Simulation summary

When Ti4AuAlC2 (#187) is calculated with r²SCAN, the distance to the convex hull is 30 meV per atom, the E_coh per atom is 5.88 eV atom⁻¹, the DOS(EF) is 0.57 per eV per atom, the bare Sommerfeld coefficient is 10.80 mJ/(mol K²), the density is 6.59 g/cm³ and the formation energy with SOC is -0.766 eV atom⁻¹. When Ca2PdPtH6 (#225) is calculated with r²SCAN, the distance to the convex hull is 14 meV per atom, the E_coh per atom is 3.40 eV atom⁻¹, the DOS(EF) is 0.14 per eV per atom, the bare Sommerfeld coefficient is 3.3 mJ/(mol K²), the density is 6.30 g/cm³ and the formation energy with SOC is -0.592 eV atom⁻¹. When Ru2B3 (#194) is calculated with r²SCAN, the vibrational contribution to the entropy at 50 K is 1.5 J/(mol K), the vibrational contribution to the entropy at 100 K is 10.5 J/(mol K), the vibrational contribution to the entropy at 200 K is 38.0 J/(mol K), the vibrational contribution to the entropy at 298 K is 67.0 J/(mol K), the vibrational contribution to the entropy at 600 K is 136.5 J/(mol K) and the vibrational contribution to the entropy at 1000 K is 195.5 J/(mol K). When Cr5Mn (Cmmm) is calculated with PBEsol+DMFT, the γ is 34.242 mJ/(mol K²). When CuZnP (P3m1) is calculated with r²SCAN, the distance to the convex hull is 66 meV per atom, the E_coh per atom is 3.06 eV atom⁻¹, the DOS(EF) is 0.17 per eV per atom, the bare Sommerfeld coefficient is 1.20 mJ/(mol K²) and the density is 5.72 g/cm³. We ran r²SCAN on Y2Zn3In (#69) and found that its distance to the convex hull is 31 meV per atom, its E_coh per atom is 3.00 eV atom⁻¹, its DOS(EF) is 0.54 per eV per atom, its bare Sommerfeld coefficient is 7.62 mJ/(mol K²) and its density is 6.33 g/cm³. We ran PBEsol+DMFT on TiAg (#51) and found that its γ is 12.804 mJ/(mol K²). When Hf3TiCN3 (#107) is calculated with PBEsol+DMFT, the γ is 6.264 mJ/(mol K²). When EuCu2Ge2 (I4/mmm) is calculated with r²SCAN, the vibrational contribution to the entropy at 50 K is 22.5 J/(mol K), the vibrational contribution to the entropy at 100 K is 69.5 J/(mol K), the vibrational contribution to the entropy at 200 K is 140.5 J/(mol K), the vibrational contribution to the entropy at 298 K is 187.0 J/(mol K), the vibrational contribution to the entropy at 600 K is 272.5 J/(mol K) and the vibrational contribution to the entropy at 1000 K is 335.5 J/(mol K). We ran r²SCAN on Ta4VW3 (#47) and found that its distance to the convex hull is 33 meV per atom, its E_coh per atom is 7.63 eV atom⁻¹, its DOS(EF) is 0.76 per eV per atom, its bare Sommerfeld coefficient is 14.40 mJ/(mol K²), its density is 16.5 g/cm³ and its formation energy with SOC is -0.082 eV atom⁻¹. We ran PBEsol+DMFT on CaMgCo4 (#216) (uniaxial [001] strain of +1.5%, laterally clamped) and found that its γ is 132.00 mJ/(mol K²). We ran r²SCAN on Ni-doped CuAl (Ni on 2/10 Cu sites) and found that its relative formation volume ΔVf/V_elements is -0.989 %, its enthalpy of formation is -0.328 eV/atom and its energy above competing phases is 0.0101 eV/atom. When Ba2AlBiAs (#11) is calculated with r2SCAN+rVV10, the distance to the convex hull is 108 meV per atom, the E_coh per atom is 3.72 eV atom⁻¹, the DOS(EF) is 0.39 per eV per atom, the bare Sommerfeld coefficient is 4.55 mJ/(mol K²), the density is 5.37 g/cm³ and the formation energy with SOC is -0.948 eV atom⁻¹. We ran r²SCAN on NbNiRuCu (#47) and found that its distance to the convex hull is 46 meV per atom, its E_coh per atom is 5.49 eV atom⁻¹, its DOS(EF) is 0.21 per eV per atom, its bare Sommerfeld coefficient is 1.96 mJ/(mol K²) and its density is 9.94 g/cm³. When double perovskite Sr2EuRuO6 is calculated with r²SCAN, the vibrational contribution to the entropy at 50 K is 19 J/(mol K), the vibrational contribution to the entropy at 100 K is 68 J/(mol K), the vibrational contribution to the entropy at 200 K is 163 J/(mol K), the vibrational contribution to the entropy at 298 K is 239 J/(mol K), the vibrational contribution to the entropy at 600 K is 395 J/(mol K) and the vibrational contribution to the entropy at 1000 K is 518 J/(mol K). When a (100) slab of TiAu (ca. 14 Å thick, outermost gold exchanged for copper) is calculated with PBEsol+DMFT, the γ is 13.306 mJ/(mol K²).